Simulation summary

1. tetragonal Na6 O5 Pb1 [I4mm, #107]: DFT (r2SCAN) refractive index for light polarized perpendicular to the c axis 1.831, n (E ∥ c) 1.797